First-principles data

formula, symmetry, theory, result
Tl2PdSiS4, I4/mcm, r2SCAN+rVV10, unit cell volume 740.2 Å³; number of atoms in the cell 32
ScLaAgCu, F-43m, r2SCAN meta-GGA, cell volume V 361.8 Å³; number of atoms in the cell 16
Ba3SrPb2S8, C2, rev-vdW-DF2, volume of the conventional unit cell 856.0 Å³; number of formula units Z 2
Pt2Zn4InSi, P-6m2, r2SCAN meta-GGA, cell volume 131.0 Å³; number of atoms in the cell 8
tin diselenide, Fd-3m, DFT (PBE), conventional cell volume 1353 Å³; number of atoms in the cell 48; volume per atom 28.18 Å³
ordered Mg0.375Zn0.625O, P3m1, DFT (PBE), cell volume 197.6 Å³; number of atoms in the cell 16
Zr2CO, P4/mmm, DFT-LDA, unit cell volume (4 atoms) 47.61 Å³
Pd4Al3Ga, Im-3m, r2SCAN meta-GGA, conventional cell volume 228.3 Å³; number of formula units Z 2
silver thiophosphate, Pmn2_1, HSE06 hybrid DFT, unit cell volume (16 atoms) 350.3 Å³
KCrCl3, Cc, r2SCAN+U+rVV10, cell volume 984.8 Å³; number of formula units Z 8
β-silver selenide, -, DFT (PBEsol), volume of the conventional unit cell 228.6 Å³; number of atoms in the cell 12
CuMgNiCoSe4, P2_1/m, r2SCAN+rVV10, unit cell volume (Z = 2) 303.8 Å³
PbAl2SnO6, P4/mmm, AM05, unit-cell volume (Z = 1) 104.9 Å³; volume per atom 10.49 Å³
ScNiSn, F-43m, DFT (PBEsol), unit cell volume 225.8 Å³; number of formula units Z 4
orthorhombic calcium silicon nitride, -, r2SCAN meta-GGA, volume of the unit cell (64 atoms) 767.4 Å³; volume per atom 11.99 Å³
rhombohedral Bi2Te3, R-3m, r2SCAN+rVV10, "unit cell volume (hexagonal axes, Z = 3) 525.9 Å³"